Simulation summary

* rock-salt SrS(110) surface, half a plane of SrS termination above SrS, from the bulk band edges: r²SCAN+rVV10 surface electron affinity (EA) 2.0 eV
* beryllium indium fluoride (BeInF5) (No. 15): HSE06 hybrid DFT theoretical smallest valence-to-conduction band separation at the same k-point 7.59 eV, theoretical SOC-corrected band gap 7.59 eV
* Sr7In3O2 (Cmmm), (110) surface, ending in half a plane of Sr over SrO, Sr and In: r2SCAN meta-GGA WF 2.4 eV
* Cu3FeO6 (Cmmm): r2SCAN meta-GGA mean Fe spin magnetic moment including the spin polarization it induces 4.68 μB
* KCeSiS4 (No. 11): r²SCAN+rVV10 shifted to the HSE06 gap direct-transition absorption onset at α = 1 × 10⁴ cm⁻¹ 3.29 eV, theoretical absorption threshold measured from the band-gap energy 0.00 eV, direct-transition absorption onset at α = 10 × 10⁴ cm⁻¹ 5.64 eV, α_direct at λ = 589 nm 0.00 per μm, photovoltaic efficiency limit of a 0.5 μm film from direct optical transitions 1.5 %
* amorphous germanium-silicon-tellurium (22 at.% Ge, 25 at.% Si and 53 at.% Te): r²SCAN+rVV10 (remark: a learned potential made the glass) electronic contribution to the dielectric constant 11.5, static dielectric constant 16.6
* Ca3Sc2O6 (I4/mmm), at 6 GPa: r2SCAN meta-GGA unit-cell parameter a 3.932 Å, unit-cell edge length c 18.62 Å, crystallographic density Dx 3.532 g/cm^3, mean nearest-neighbour (NN) spacing 2.045 Å, average Sc-site bond length (5 nearest neighbors) 1.988 Å
* In7GaP5As3 (No. 156): PET-OMat-S+D3(BJ) (machine-learned potential) Hill shear modulus 29.26 GPa, polycrystalline Young's modulus (Hill) 75.74 GPa, elastic tensor component C11 102.4 GPa, elastic tensor component C12 46.26 GPa, elastic tensor component C13 32.90 GPa, elastic tensor component C33 124.2 GPa
* ScAuGaAl (Pmmm): r2SCAN meta-GGA minimum Au–Al interatomic distance 2.87 Å, minimum Sc–Ga interatomic distance 2.87 Å
* CaAgAu2 intermetallic (No. 123): r2SCAN meta-GGA imaginary part of the interband dielectric function at 0.5 eV 22, imaginary part of the interband dielectric function at 0.75 eV 33, imaginary part of the interband dielectric function at 1 eV 36, imaginary part of the interband dielectric function at 1.25 eV 23, imaginary part of the interband dielectric function at 1.5 eV 20, imaginary part of the interband dielectric function at 2 eV 11
* C8H24O12Si8 (No. 148): r²SCAN+rVV10 shifted to the HSE06 gap static refractive index n(0) 1.51, electronic contribution to the dielectric constant 2.28, RI at 589 nm 1.52, Δn(λ → ∞) 0.001, birefringence value (Δn) at λ = 589 nm 0.001, Abbe number 75
* magnesium oxide (MgO2) (No. 205): r2SCAN meta-GGA bulk elastic modulus 143 GPa